Computed values

DFT (PBEsol) gives Ti3Nb2WN6 (Cmmm, #65) a unit cell volume (24 atoms) of 236.3 Å³. MACE-MPA-0 (machine-learned potential) predicts that FeBiO3 (R3c, #161) (remark: not the ground state) has a cell volume (hexagonal axes) of 394.0 Å³ and a number of atoms in the cell of 30. DFT (r2SCAN) gives CoGeSTe (Cm) a volume of the conventional unit cell of 315.1 Å³ and a number of atoms in the cell of 16. BEEF-vdW predicts that Pt3Ag (Cmmm, #65) has a cell volume V (Z = 2) of 130.8 Å³. DFT (r2SCAN) predicts that RbNa2Au3Sb2 (R-3m, #166) has a unit cell volume (hexagonal axes) of 657.1 Å³ and a number of atoms in the cell of 24. DFT (PBEsol) gives Sc3YAlN5 (I4mm, #107) a volume of the unit cell (Z = 2) of 228.4 Å³ and a volume per atom of 11.42 Å³. SCAN predicts that LuNbO4 (I41/amd, #141) has a conventional cell volume (Z = 4) of 333.5 Å³ and a volume per atom of 13.90 Å³. DFT (r2SCAN) predicts that Ba2Zn2SiGa (P-6m2) has a volume of the conventional unit cell (6 atoms) of 166.7 Å³ and a volume per atom of 27.78 Å³. DFT (PBEsol) predicts that Nb8AgPd3 (C2/m, #12) has a unit-cell volume (Z = 2) of 397.0 Å³. GFN1-xTB (tight binding) predicts that Cu2CdCl4 (P-42m, #111) has a unit cell volume of 167.6 Å³ and a number of formula units Z of 1. vdW-DF-cx predicts that W2IrCu (I4/mmm) has a unit cell volume of 114.1 Å³ and a number of formula units Z of 2. DFT (r2SCAN) gives KAg2SbSe4 (I-42m, #121) a unit cell volume of 462.4 Å³ and a number of atoms in the cell of 16. DFT (r2SCAN) gives Ni5CuZn4 (P4/mmm, #123) a cell volume V of 114.2 Å³ and a number of atoms in the cell of 10. DFT (r2SCAN) predicts that Ca2HfTaO6 (P21/c) has a unit-cell volume (Z = 2) of 249.0 Å³ and a volume per atom of 12.45 Å³. r2SCAN+rVV10 predicts that Pb5Cu2Cl12 (C2/m) has a volume of the unit cell (Z = 2) of 1030 Å³. r2SCAN+D4 predicts that TiNbS6 (Cm) has a volume of the unit cell (Z = 4) of 608.0 Å³. r2SCAN+rVV10 predicts that AgAlOSe (P4/nmm, #129) has a volume of the unit cell (Z = 2) of 121.8 Å³. r2SCAN+rVV10 gives KSrTiOsO6 (F-43m, #216) a conventional cell volume (Z = 4) of 474.0 Å³ and a volume per atom of 11.85 Å³. rVV10 predicts that Ga4SiGe3Te4 (Cm, #8) has a volume of the conventional unit cell of 689.7 Å³ and a number of atoms in the cell of 24. DFT (PBEsol) predicts that Rh3Al4 (R-3m) has a cell volume (hexagonal axes) of 305.0 Å³ and a number of formula units Z of 3. hybrid DFT (HSE06) predicts that Cu3P (Pm-3m) has a volume of the conventional unit cell of 85.48 Å³ and a number of atoms in the cell of 4. MACE-MPA-0+D3(BJ) (machine-learned potential) gives C4Cl4S3 (P-1) (remark: doubtful: it relaxed to a cell whose proportions differ from the given one's by over 8%) a volume of the unit cell of 492.3 Å³ and a number of atoms in the cell of 22. r2SCAN+SOC gives Li2WPd9 (P4/mmm) a unit cell volume of 174.8 Å³ and a number of atoms in the cell of 12. DFT (r2SCAN) predicts that Cu2InAlTe4 (I-4, #82) has a volume of the conventional unit cell (16 atoms) of 461.1 Å³.